Computed values

With r²SCAN, we obtain for Ga$_{2}$La$_{4}$O$_{9}$ cuspidine a shear modulus of 49 GPa and a Young's modulus of 129 GPa.
With r²SCAN, we obtain for OsNiLa [Imma] a shear modulus of 41 GPa and a Young's modulus of 113 GPa.
Calculations on PtTa$_{2}$Ti [P4$_{2}$/mmc] with r²SCAN yield a shear modulus of 117 GPa, a Young's modulus of 299 GPa, a Poisson ratio of 0.27, a density of 15 g/cm³, a hydrostatic bulk modulus of 220 GPa and a universal anisotropy index of 0.39.
Calculations on ScRuAl [I4mm] with r²SCAN yield a shear modulus of 79.3 GPa, a Young's modulus of 199 GPa, a Poisson ratio of 0.26, a density of 5.85 g/cm³, a hydrostatic bulk modulus of 134 GPa and a universal anisotropy index of 0.33.
With r²SCAN, we obtain for Pd$_{4}$Sc$_{2}$CaGe$_{4}$ [Immm] a shear modulus of 63.8 GPa, a Young's modulus of 163 GPa, a Poisson ratio of 0.28, a density of 7.25 g/cm³, a hydrostatic bulk modulus of 121 GPa and a universal anisotropy index of 0.12.
Calculations on Sc6Ge2Te3Se [C2/m] with r²SCAN yield a shear modulus of 48.0 GPa, a Young's modulus of 118 GPa, a Poisson ratio of 0.23, a density of 5.24 g/cm³, a hydrostatic bulk modulus of 73.9 GPa and a universal anisotropy index of 0.45.
With r²SCAN, we obtain for Al$_{5}$Bi$_{3}$O$_{12}$ [Ia$\bar{3}$d] a shear modulus of 87.6 GPa, a Young's modulus of 225 GPa, a Poisson ratio of 0.28, a density of 6.86 g/cm³, a hydrostatic bulk modulus of 174 GPa and a universal anisotropy index of 0.02.
Calculations on In$_{2}$Pd$_{9}$Mn [P4/mmm] with r²SCAN yield a shear modulus of 46.3 GPa, a Young's modulus of 127 GPa, a Poisson ratio of 0.37, a density of 11 g/cm³, a hydrostatic bulk modulus of 161 GPa and a universal anisotropy index of 1.7.
Calculations on Sr2IrCuIn4 [Amm2] with r²SCAN yield a shear modulus of 29.2 GPa, a Young's modulus of 74.1 GPa, a Poisson ratio of 0.27, a density of 7.61 g/cm³, a hydrostatic bulk modulus of 50.6 GPa and a universal anisotropy index of 0.74.
Calculations on Ta$_{4}$SeS [P4mm] with r2SCAN+rVV10 yield a shear modulus of 59.8 GPa, a Young's modulus of 148 GPa, a Poisson ratio of 0.23, a density of 12.9 g/cm³, a hydrostatic bulk modulus of 68.9 GPa and a universal anisotropy index of 2.2.
Calculations on Cu$_{2}$PSe$_{3}$ [Imm2] with r²SCAN yield a shear modulus of 27.7 GPa, a Young's modulus of 72.7 GPa, a Poisson ratio of 0.31, a density of 5.32 g/cm³, a hydrostatic bulk modulus of 62.6 GPa and a universal anisotropy index of 1.2.
Calculations on Cu$_{5}$CaSi$_{2}$ [Immm] with r²SCAN yield a shear modulus of 45.0 GPa, a Young's modulus of 118 GPa, a Poisson ratio of 0.31, a density of 5.85 g/cm³, a hydrostatic bulk modulus of 102 GPa and a universal anisotropy index of 1.3.
With r²SCAN, we obtain for Sc$_{3}$CNS [P$\bar{3}$m1] a shear modulus of 96.1 GPa, a Young's modulus of 237 GPa, a Poisson ratio of 0.23, a density of 3.84 g/cm³ and a hydrostatic bulk modulus of 148 GPa.
With r²SCAN, we obtain for Al$_{9}$Re$_{8}$Ge$_{7}$ [P4mm] a shear modulus of 152 GPa and a Young's modulus of 366 GPa.
With r²SCAN, we obtain for IrCuO$_{4}$ [Cmmm] a shear modulus of 82 GPa and a Young's modulus of 217 GPa.
Calculations on MoCeBO$_{6}$ [P2$_{1}$/c] with r2SCAN+U yield a shear modulus of 38.0 GPa, a Young's modulus of 100 GPa, a Poisson ratio of 0.32, a density of 4.98 g/cm³, a hydrostatic bulk modulus of 88.4 GPa and a universal anisotropy index of 0.73.